RuSi$_7$ (#148); r2SCAN; total spin moment 0.00 μB/formula unit
HfRuFeGa (#216); r2SCAN (remark: another spin order may be lower); net magnetic moment 0.93 μB per formula unit
Zr$_2$CrMn$_2$Fe (#12); r²SCAN+rVV10 (remark: doubtful; another spin order may be lower); magnetic moment 3.90 μB/formula unit
BiAsO$_3$ (#62); r²SCAN+rVV10; total spin moment per formula unit 0.00 μB
VNi$_4$Pd (#216); r2SCAN; magnetic moment per formula unit 0.86 μB
Ag5NpBr12 (P-1); r²SCAN+rVV10; total spin moment 0.00 μB per formula unit
Ag$_2$Pt$_3$O$_8$ (#12); r2SCAN; net magnetic moment 1.99 μB per formula unit
CsPt$_2$S$_3$ (#166); PBE; magnetic moment per formula unit 0.00 μB
Ba$_2$CrTaSO$_5$ (#107); AM05 (remark: not the ground state); net moment per formula unit 3.0 μB
CaFe2O4 (Cmcm); PBEsol (remark: other calculations of this phase find no net moment); total spin moment 7.28 μB/formula unit
HFeO2 (P1); r²SCAN+rVV10; net magnetic moment 0.00 μB/formula unit
MoPd$_6$Sn (#123); r2SCAN; total magnetic moment 1.73 μB per formula unit
LiFeCl$_4$ (#65); r2SCAN (remark: doubtful: it relaxed to a cell whose proportions differ from the given one's by over 8%); magnetic moment per formula unit 0.00 μB
CsRb$_4$Br$_5$ (#12); r²SCAN+rVV10; total magnetic moment 0.00 μB per formula unit
Fr$_2$Sr$_2$BiAs (#11); r²SCAN+rVV10; total magnetic moment 0.00 μB per formula unit
YTiF$_6$ (#225); PBEsol (remark: another spin order may be lower); total spin moment 1.00 μB per formula unit
Ba$_2$Ag$_2$CoO$_2$Se$_2$ (#139); r2SCAN; total magnetic moment 0.00 μB/formula unit
FePt$_2$Co (#47); rVV10 (remark: another spin order may be lower); magnetic moment per formula unit 5.62 μB
Cu$_4$V$_3$Sn$_4$ (#71); PBE (remark: another spin order may be lower); magnetic moment 6.51 μB/formula unit
OsOF$_3$ (#87); r²SCAN+rVV10; magnetic moment 0.00 μB per formula unit
Na$_4$CaCr$_3$O$_{12}$ (#206); r2SCAN; net magnetic moment 0.00 μB per formula unit
LiPbWF$_8$ (#82); r²SCAN+U; total spin moment per formula unit 1.00 μB
Na$_2$RuBr$_6$ (#148); r²SCAN+rVV10 (remark: another spin order may be lower); net magnetic moment 2.00 μB/formula unit
PdSnAs (P21/c); r2SCAN; magnetic moment 0.00 μB per formula unit